| Compound | Space group | System | Method | Remark | Result | measured |
|---|---|---|---|---|---|---|
| Co$_{5}$Rh$_{4}$ | I4/mmm | - | PET-OMat-S (machine-learned potential) | - | bulk modulus K 100 GPa | - |
| NaBeBO3 | P-1 | - | r2SCAN | - | ΔE$_{hull}$ 31 meV/atom; E$_{coh}$ per atom 5.86 eV/atom; density ρ 2.58 g/cm3 | - |
| CdI$_{2}$ | R$\bar{3}$m | - | r²SCAN with spin–orbit coupling | - | valence-band spin splitting 0.00 meV; spin-splitting coefficient α$_{VB}$ 0.00 eV Å; CB spin splitting 0.00 meV; linear spin-splitting coefficient of the conduction band 0.00 eV Å | - |
| MoZn2Al | P4/mmm | +4.5% shear strain between [100] and [001] | r2SCAN | - | lowest optical phonon frequency at Γ (imaginary shown as negative) 166.8 1/cm | - |
| In$_{2}$RhLi (111) | Fm$\bar{3}$m | Li-terminated, with In beneath | r2SCAN | - | work function φ 3.0 eV | - |
| In$_{3}$PtPd$_{2}$Ti$_{3}$ | P$\bar{6}$2m | +3.6% uniaxial strain along [0001], other dimensions held | r2SCAN | doubtful | energy relative to the unstrained structure 11.04 meV/atom | - |
| AgNiBa$_{6}$ | P$\bar{3}$1c | - | r2SCAN | - | first-neighbor distance r(Ba–Ni) 3.12 Å; first-neighbor distance r(Ba–Ag) 3.37 Å | - |
| URb$_{2}$Cl$_{5}$F | Cm | - | HSE06 | - | calculated band gap E$_{g}$ 3.4 eV | - |
| stannite-type ZnCu$_{2}$SiSe$_{4}$ | - | at 600 K | r2SCAN | - | percentage ratio of third-order to harmonic forces under classical thermal sampling 29; % of heat-carrying phonon scattering from 4ph processes 24; tunnelling contribution as a percentage of thermal conductivity 7 | - |
| CoInSi | P21/m | - | PBEsol | - | lowest optical phonon frequency at Γ (imaginary shown as negative) 107.7 1/cm | - |
| UBa$_{2}$Li$_{2}$O$_{6}$ | R$\bar{3}$m | - | r2SCAN | - | basal-plane hole effective mass 4.7 m₀; hole eff. mass (c direction) 9.4 m₀ | - |
| TaNaF$_{6}$ | P4$_{2}$/mcm | - | PET-MAD-S 1.6 (machine-learned potential) | - | G$_{Hill}$ 4.53 GPa; aggregate Young's modulus Y (VRH) 12.98 GPa; elastic constant C$_{11}$ 56.69 GPa; elastic constant C$_{12}$ 26.08 GPa; elastic constant C$_{13}$ 19.74 GPa; elastic constant C$_{33}$ 46.45 GPa | - |
| low-temperature monoclinic BiPO$_{4}$ | - | - | r2SCAN | - | formation energy -2.1 eV/atom | formation enthalpy = -1173 kJ/mol (monoclinic) |
| AlAuZr | P$\bar{6}$m2 | - | r2SCAN | - | resistivity–mean free path product along the worst axis 17.0 ×10⁻¹⁶ Ω m² | - |
| BaSbS$_{2}$F | Pnma | - | HSE06+D3 | - | calculated lowest direct bandgap 0.94 eV; density ρ 4.99 g/cm3; decomposition energy ΔE$_{d}$ (compound minus competing phases) 21 meV/atom | - |
| BeZnTe$_{2}$ (110) | I$\bar{4}$2d | - | HSE06, as a correction to r²SCAN+rVV10 | - | HSE06 depth of the valence band maximum below the vacuum level 5.62 eV; depth of the HSE06 conduction band edge below the vacuum level at the most stable surface 2.94 eV | - |